Calculated properties

We ran r²SCAN on Pb2CdPuO6 (space group C2/m) and found that its mean electron effective mass is 13.00 m_e.
We ran r²SCAN on a (0 0 1)-oriented surface of Zr9S (space group Fddd) and found that its surface energy is 1.45 J/m2.